crystal, space group, theory, distance to the next valence band of its spin [eV]
Rb₂BaNpTe₄, "P2/m, no. 10", r2SCAN+rVV10, 0.11